DFT results

Calculations on BaSiF6 (space group #10) with r²SCAN yield a unit cell volume (Z = 1) of 109.8 Å³.

Calculations on PbAl2SnO6 (space group I-42m) with SevenNet-l3i5 (machine-learned potential) yield a unit cell volume of 215.8 Å³ and a number of formula units Z of 2.

Calculations on BaNiPaS3 (space group #63) with r²SCAN yield a unit cell volume of 544.1 Å³ and a number of atoms in the cell of 24.

With r²SCAN, we obtain for Ir3PtSn8 (space group #221) a unit cell volume (Z = 1) of 260.1 Å³.